Computed values

| Formula | Symmetry | Theory | Energy above the convex hull [meV/atom] | Cohesion energy [eV per atom] | DOS(EF) [per eV per atom] | Bare Sommerfeld coefficient [mJ/(mol K²)] | Crystallographic density Dx [g/cm^3] | SOC-corrected formation energy [eV per atom] |
|---|---|---|---|---|---|---|---|---|
| Sr2Rh3CuBi4 | P-4m2 | r2SCAN+rVV10 | 78 | 3.98 | 0.61 | 14.4 | 9.60 | -0.369 |